Simulation summary

According to r²SCAN+rVV10 and r²SCAN, BiSnBS4 [P21] has an elastic constant C11 of 37.5 GPa, an elastic constant C12 of 3.7 GPa, an elastic constant C13 of 12.8 GPa, an elastic constant C22 of 105 GPa, an elastic constant C23 of 3.4 GPa and an elastic constant C33 of 41.8 GPa.
At the r²SCAN+U level, CaNi₄O₆ [Cmcm] shows an elastic constant C44 of 74.6 GPa, an elastic constant C55 of 74.2 GPa and an elastic constant C66 of 31.0 GPa.
According to r2SCAN, Ag₂Zn₃Al₇ [P2/m] has an elastic constant C11 of 119 GPa, an elastic constant C12 of 60.4 GPa, an elastic constant C13 of 66.1 GPa, an elastic constant C22 of 123 GPa, an elastic constant C23 of 63.9 GPa and an elastic constant C33 of 111 GPa.
According to r²SCAN+rVV10, La₄BiPTe₂ [P2/m] has an elastic constant C11 of 102 GPa, an elastic constant C12 of 31.6 GPa, an elastic constant C13 of 48.3 GPa, an elastic constant C22 of 105 GPa, an elastic constant C23 of 48.2 GPa and an elastic constant C33 of 89.8 GPa.
According to r²SCAN+rVV10, CsErZnTe3 [Cmcm] has an elastic constant C44 of 8.6 GPa, an elastic constant C55 of 18.7 GPa and an elastic constant C66 of 15.7 GPa.
At the r2SCAN level, SrPdSn₂ [Cmcm] shows an elastic constant C44 of 13.7 GPa, an elastic constant C55 of 48.2 GPa and an elastic constant C66 of 14.9 GPa.
According to r2SCAN, RhPdZn₄ [C2/m] has an elastic constant C44 of 77.4 GPa, an elastic constant C55 of 43.0 GPa, an elastic constant C66 of 73.3 GPa, an elastic constant C15 of 24.4 GPa, an elastic constant C25 of 8.8 GPa and an elastic constant C35 of -25.3 GPa.
According to r2SCAN, Sr₂AuZnN [P2₁/m] has an elastic constant C44 of 25.5 GPa, an elastic constant C55 of 20.6 GPa, an elastic constant C66 of 23.8 GPa, an elastic constant C15 of -2.7 GPa, an elastic constant C25 of -1.2 GPa and an elastic constant C35 of 6.4 GPa.